Computed values

| Crystal | Space group | Theory | Mean interband ε2 from 800 to 2500 nm |
|---|---|---|---|
| Ti2MoNi | P4/mmm | DFT (r2SCAN) | 49 |